Q: What does GGA-PBEsol give for tetragonal MnHfAs2O8 [I-4m2, no. 119] (remark: not the ground state)?
A: The maximum spin magnetic moment on a single atom is 4.321 Bohr magnetons.

Task: estimate the HSE06 result for orthorhombic SnPbGe2 [Pmc2_1, no. 26] (ε_biax = -1.6% in the (001) plane).
Answer: strain energy 5.351 meV/atom and mean in-plane stress σ_∥ (positive = tensile) -1.878 GPa

Q: What does r²SCAN give for cubic Ni7Zn [Fm-3m, no. 225]?
A: The magnetization M is 0.5 μB per atom.

Task: estimate the r²SCAN+rVV10 result for tetragonal Cs3Ag2Br6 [I4/mmm, no. 139].
Answer: reflectance at 450 nm 6 %, reflectance at 550 nm 7 %, reflectance at 633 nm 8 % and reflectance at 650 nm 8 %

Task: estimate the PBEsol+DMFT result for the (100) face of tetragonal TmMn2Ge2 [I4/mmm, no. 139] (slab thickness = 3.9 Å).
Answer: largest long-lived d-shell local moment in the paramagnetic state 3.092 Bohr magnetons and largest instantaneous d-shell magnetic moment 3.339 Bohr magnetons

Task: estimate the mBEEF result for orthorhombic SnSi2 [Imma, no. 74] (under 0.5 GPa).
Answer: N(E) within ~0.2 eV of E_F 0.061 states/eV per atom

Q: What does r²SCAN give for ScZr4P5 [I4/mmm]?
A: The V_zz at the Sc nucleus is 0.58 ×10²¹ V/m², the EFG asymmetry parameter η at the Sc site is 0.00, the abs(C_Q) for Sc is 3.11 MHz and the highest ν_NQR(Sc) is 0.666 MHz.

Task: estimate the r²SCAN result for rhombohedral Na3LiFeH6 [R-3m, no. 166].
Answer: theoretical smallest direct gap 1.83 eV